Computed values

MnCo4Al (Cmmm, orthorhombic) was studied in r2SCAN, where its largest atomic moment equals 3.34 μB, its magnetisation equals 1.69 T and its size of the spin polarisation at Fermi level equals 29 %. Within PBEsol, Ti5Nb8 (I4/m, tetragonal) is found to have a net magnetic moment of 0.0 μB/atom. KAlTe2 (I-42d, tetragonal) was studied in HSE06, where its theoretical least direct gap equals 3.04 eV and its density equals 3.62 g/cm³. Ho3AlS6 (R3, rhombohedral) was studied in r2SCAN, where its energy above competing phases equals 87 meV/atom.